First-principles data

Compound & Space group & Case & Functional & Remark & Result \\
\hline
CaRu2O6 & Pnma & - & r²SCAN & - & enthalpy of formation -1.66 eV per atom \\
Sc$_6$Mg$_2$N & Fm-3m, cubic & - & r²SCAN & - & V/N 21.2 Å³ per atom \\
ScTiFe$_4$ & F-43m, cubic & - & MS1 & doubtful & V/N 13.6 Å³ per atom \\
In4GeS4 & Pa-3 & - & r2SCAN + SOC & - & thermopower S (undoped, T = 900 K) -754 μV/K \\
C$_7$H$_6$HgI$_2$N$_2$ & P2$_1$/c, monoclinic & - & r2SCAN+rVV10 & - & H 1s PDOS per atom integrated over occupied states 0.7; occupied H 1s band centre relative to the VBM -6.30 eV; I 5p PDOS per atom integrated over occupied states 5.5; occupied I 5p band centre relative to the VBM -1.31 eV \\
Al$_5$Pt$_4$Mn & P4/mmm, tetragonal & - & BEEF-vdW & - & calculated E$_g$ 0.00 eV \\
MgPt$_2$Ni & P4/mmm, tetragonal & ferromagnetic configuration & LDA & - & magnetic moment 0.00 Bohr magnetons per atom \\
VWCu2 & Cmmm & - & GGA-PBEsol & - & resistivity ρ at 300 K 21.8 μΩ-cm \\
Li4Ta3NbO12 & R3 & Eu on Li's site, site 3a at 0 0 0 & r2SCAN with HSE06 band edges & further charges may be stable & ZPL position for hole capture by a center of charge +1 3.34 eV; reorganization energy for hole capture by the q = +1 defect 0.64 eV; ⟨ħω⟩ (h⁺ capture, initial q = +1) 68 meV; lower bound on the HR factor for hole capture at charge +1 9.3; classical NMP hole-capture barrier (initial charge state +1) 2.86 eV; luminescence peak if a centre of charge +1 captures a hole radiatively 2.70 eV \\
FePt4Pd & P4/mmm & spins parallel & LDA & - & mean density of states in a window of roughly ±0.4 eV centred on E$_F$ 1.261 states/eV per atom; degree of spin polarisation around E$_F$ 4.64 %; highest spin moment of any atom 2.660 μB \\
CaAuGaAl & C2/m & - & r²SCAN & - & real part of the dielectric function at 633 nm -1.6; imaginary relative permittivity (2nk) at 633 nm 24 \\
Zr$_2$PdPtSn$_2$ & Pm, monoclinic & - & r2SCAN + SOC & - & spin splitting of the valence band 0.00 meV; conduction-band spin splitting 12 meV; CB spin-splitting coefficient α 0.21 eV Å \\
film of tetragonal Pb$_2$ZrTiO$_6$(100) [perovskite (110)] on tetragonal CuInSe$_2$(110) & - & - & r2SCAN+rVV10 & - & W$_{sep}$ 0.790 J/m²; shortest distance across the interface 1.98 angstrom; interfacial dipole shift -1.60 eV \\
Ag₂ScGaSe₄ & I-4 & - & r2SCAN+rVV10 & - & C$_{11}$ 65.8 GPa; C$_{12}$ 52.7 GPa; C$_{13}$ 53.0 GPa; C$_{33}$ 69.2 GPa; C$_{44}$ 12.4 GPa; C$_{66}$ 16.9 GPa \\
HfZrIn & P4/nmm, tetragonal & (110) biaxial strain, ε = -3.6% & HSE06 & - & minimum optical phonon frequency ω$_{min}$ at the Γ point (imaginary modes negative) 74.24 1/cm \\
Y$_3$Pd$_8$Au & R3m, rhombohedral & - & r²SCAN & - & enthalpy of formation -0.76 eV per atom \\
Mn$_2$Co$_4$SiGe & P4/mmm, tetragonal & (001) biaxial strain, ε = +2% & PBEsol+DMFT & - & max. long-lived d moment (PM state) 3.428 μB; maximum equal-time d-shell moment 3.602 μB \\
Ba$_2$TiTaS$_6$ & R-3m, rhombohedral & - & r²SCAN & - & calculated lowest direct bandgap including spin-orbit interaction 0.56 eV \\
Cd$_2$CP$_2$O$_6$Cl$_2$·5H$_2$O & P-1, triclinic & - & r2SCAN+rVV10 & - & electron m* at 5° relative to the c axis 0.82 m₀; m$_e$* at 2° from the (010) plane normal 0.89 m₀; effective mass of electrons at an angle of 4° to the crystallographic a axis 1.3 m₀ \\
Y$_2$AuSi & P2$_1$/m, monoclinic & - & r²SCAN & - & L* (CIELAB colour) 74; CIELAB red-green coordinate a* 0.00; b* 6; C* (CIELAB color) 6 \\
Y4IrTe2Se & P2/m & - & r2SCAN+rVV10 & - & bulk resistivity times mean free path along the axis where the product is largest 80.8 ×10⁻¹⁶ Ω m² \\
GaAlPSb & P-4m2, tetragonal & at 6 gigapascals & HSE06 & - & calculated direct band gap 1.034 eV \\
Ca$_3$Mn$_2$O$_6$ & I4/mmm, tetragonal & - & r2SCAN+U & - & V/N 12.1 Å³ per atom \\
Sc$_2$SeP & P6$_3$/mmc, hexagonal & - & HSE06 & - & V/N 19.5 Å³ per atom \\